{"compound": "Ag6TeO6", "space_group": "R-3", "method": "r²SCAN", "stiffness coefficient c15 [GPa]": 1.3}
{"compound": "HoVO4", "space_group": "I41/amd", "method": "r²SCAN", "valence-band hole effective mass within the ab plane [m_e]": 3.5, "c-axis hole effective mass [m_e]": 6.8}
{"compound": "Bi2Ti4O11 (bismuth tetratitanate)", "space_group": "C2/m, no. 12", "measured": "Bi2Ti4O11 (C2/c): density = 6.1 g/cm³ (single crystal, pycnometric)", "method": "r²SCAN", "D_calc [g/cm^3]": 6.29}
{"compound": "F6LaRb2", "space_group": "P-62m, no. 189", "method": "HSE06", "max abs(m) in F atomic spheres [Bohr magnetons]": 0.23}
{"compound": "Ba2NbO6Ta", "space_group": "Fm-3m, no. 225", "method": "r²SCAN", "B0 [GPa]": 172}
{"compound": "Hf2Ir2Mg", "space_group": "P4/mbm, no. 127", "method": "r²SCAN", "worst-axis resistivity scaling figure of merit ρ0 × λ [×10⁻¹⁶ Ω m²]": 20.9}
{"compound": "Cs3F9Hg2Li", "space_group": "P-3m1, no. 164", "method": "r²SCAN", "magnitude of the Hg spin magnetic moment with spin-orbit coupling [Bohr magnetons]": 0.16, "total spin moment (SOC included) [μB per formula unit]": 0.97}
{"compound": "LaY2Bi3", "space_group": "P-3m1", "method": "r2SCAN+rVV10", "shear modulus [GPa]": 34.1, "Young's modulus of elasticity [GPa]": 85.5, "Poisson ratio (ν)": 0.25, "D_calc [g/cm^3]": 7.95, "bulk modulus B [GPa]": 57.7, "universal anisotropy index (5G_V/GR + KV/KR − 6)": 1.3}
{"compound": "Cl5CuNaSc", "space_group": "C2/c, no. 15", "method": "HSE06", "computed band gap Eg [eV]": 3.16}
{"compound": "AlF6Y", "space_group": "Fm-3m, no. 225", "method": "LDA", "atomic volume [Å^3/atom]": 15.1}
{"compound": "CN2Nb2W2", "space_group": "P1, no. 1", "method": "HSE06", "remark": "doubtful: it includes the strain energy of another functional's geometry", "formation energy from the elements [eV/atom]": -0.49}
{"compound": "K2Be(SeO4)2·2H2O", "space_group": "P2_1/c, no. 14", "method": "r²SCAN", "electron effective mass at 13° from the c axis [m_e]": 0.68, "me* along b [m_e]": 0.69, "me* at 13° from the (100) plane normal [m_e]": 0.72}
{"compound": "La2MnO6V", "space_group": "P2_1/c, no. 14", "method": "HSE06", "computed band gap Eg [eV]": 1.71}
{"compound": "AlInTi4", "space_group": "C2/m, no. 12", "method": "r²SCAN", "absolute value of the nuclear quadrupole coupling constant of aluminum [MHz]": 7.64, "highest ν_NQR(Al) [MHz]": 2.27}
{"compound": "CaMnN2", "space_group": "Pnma, no. 62", "method": "r²SCAN", "mean Bader atomic volume of calcium [Å³]": 12.1, "mean Bader atomic volume of manganese [Å³]": 9.4, "mean Bader atomic volume of nitrogen [Å³]": 14.7}
{"compound": "AgTaO3 (silver tantalate)", "space_group": "R-3c, no. 167", "method": "HSE06", "computed band gap Eg [eV]": 3.45}
{"compound": "Mg4PdZn", "space_group": "I422, no. 97", "method": "r²SCAN", "real part of the relative permittivity at 633 nm": -23, "imaginary permittivity ε″ at 633 nm": 13}
{"compound": "InSSb", "space_group": "C2/m, no. 12", "method": "r2SCAN+rVV10", "stiffness coefficient c46 [GPa]": -0.6}
{"compound": "AuCoP2Sr2", "space_group": "P-6m2, no. 187", "method": "HISS", "remark": "doubtful: the run may have ended in a false, metastable or unconverged electronic or spin state", "lowest ω_opt(Γ) (< 0 if imaginary) [cm⁻¹]": -462.2}
{"compound": "brannerite-type cadmium metavanadate", "system": "Si substitutional on vanadium", "method": "r2SCAN with HSE06 band edges", "no-phonon line energy for electron trapping by the defect in charge state 0 [eV]": 2.43, "Franck-Condon shift dFC for capture of an electron by a center of charge 0 [eV]": 0.99, "average phonon energy for electron capture in charge state 0 [meV]": 60, "S (Huang–Rhys, lower bound) for e⁻ capture at q = 0": 16.5, "classical barrier height Eb for radiationless electron capture at defect charge 0 [eV]": 0.52, "Eem (radiative e⁻ capture, initial charge 0) [eV]": 1.44}
{"compound": "Ag3CaGe2", "space_group": "Immm, no. 71", "method": "r²SCAN", "mean Bader atomic volume of calcium [Å³]": 13.4, "mean Bader atomic volume of silver [Å³]": 21.2, "mean Bader atomic volume of germanium [Å³]": 21.2}
{"compound": "Ca3Hf4O12Sr", "space_group": "Pm, no. 6", "method": "r2SCAN shifted to the HSE06 gap", "energy at which direct absorption first reaches 1 per micrometre [eV]": 6.20, "computed onset–gap separation (E_onset − E_gap) [eV]": 0.13, "energy at which direct absorption first reaches 10 per micrometre [eV]": 6.48, "α at 589 nm (direct transitions only) [per μm]": 0.00, "ideal solar cell efficiency η (thickness L = 0.5 μm, direct absorption) [%]": 0.0}
{"compound": "Cu2C5NH4SBr", "space_group": "Pc, no. 7", "method": "r²SCAN", "remark": "signs depend on the cell's orientation", "piezo coefficient d11 [pC/N]": 3.1, "piezo coefficient d12 [pC/N]": -1.8, "piezo coefficient d13 [pC/N]": -0.9, "piezo coefficient d15 [pC/N]": -0.4, "piezo coefficient d24 [pC/N]": 0.8, "piezo coefficient d26 [pC/N]": 1.4}
{"compound": "Tl3Sm2HoTe6", "space_group": "C2/m", "method": "r2SCAN+rVV10", "electron band mass [m_e]": 0.59}
{"compound": "NaMgBO3", "space_group": "C2/c", "system": "electrons", "method": "HSE06 + spin-orbit coupling", "thermopower S with 1e+18 carriers/cm³ at room temperature [μV K⁻¹]": -398, "thermopower S with 1e+19 carriers/cm³ at room temperature [μV K⁻¹]": -208, "thermopower S with 1e+20 carriers/cm³ at room temperature [μV K⁻¹]": -65}
{"compound": "Al6CoRu5", "space_group": "Cmmm, no. 65", "method": "r²SCAN", "atomic volume [Å^3/atom]": 13.0}
{"compound": "Ir3Sc4Zn", "space_group": "I4/mmm, no. 139", "method": "r²SCAN", "free-carrier plasma energy without interband screening [eV]": 3.75, "minimum unscreened plasma energy over polarizations [eV]": 3.64, "lowest volume plasmon energy Ep [eV]": 13.51, "plasmonic figure of merit −ε′/ε″ at 633 nm": 0.53, "fraction of incident sunlight absorbed by an opaque specimen [%]": 42, "visible transmittance T_vis at a film thickness of 10 nm [%]": 43}
{"compound": "BaPo3Sr2", "space_group": "P-3m1, no. 164", "method": "r2SCAN shifted to the HSE06 gap + spin-orbit coupling", "computed onset–gap separation (E_onset − E_gap) [eV]": 0.46, "energy at which direct absorption first reaches 10 per micrometre [eV]": 2.19, "α at 589 nm (direct transitions only) [per μm]": 8.4, "ideal solar cell efficiency η (thickness L = 0.5 μm, direct absorption) [%]": 19.1}
{"compound": "Ag7TaS6", "space_group": "Cm", "method": "r²SCAN", "conduction-band density-of-states effective mass [m_e]": 0.30, "conduction-band effective DOS at room temperature [cm^-3]": 4.2e+18, "energy distance from the lowest conduction band to the next [eV]": 0.65, "hole eff. mass [m_e]": 1.0, "DOS effective mass m*_DOS (holes) [m_e]": 2.7, "effective valence band density of states (300 K) [cm^-3]": 1.1e+20}
{"compound": "Ir3Ge7-type molybdenum antimonide", "method": "r²SCAN", "color coordinate L*": 78, "a*": 1, "CIELAB yellow-blue coordinate b*": -2, "CIELAB chroma C*": 2}
{"compound": "B2O7Zn4", "space_group": "C2, no. 5", "method": "HSE06", "computed band gap Eg [eV]": 3.77}
{"compound": "Au2GaLaMg", "space_group": "I-4m2, no. 119", "method": "r²SCAN", "color coordinate L*": 79, "a*": 3, "CIELAB yellow-blue coordinate b*": 8, "CIELAB chroma C*": 9}